Computed values

compound  space group  case  method  result  experiment
wurtzite gallium arsenide  -  +5.4% shear strain between [0001] and [1-100]  PBEsol  mean electron mass 0.03 electron masses  unstrained GaAs (cubic, F-43m): electron mass 0.067 m_e (300 K)
CsAg2MnBr8  P-1  -  r2SCAN+U+rVV10  net moment 0.00 μB per atom  -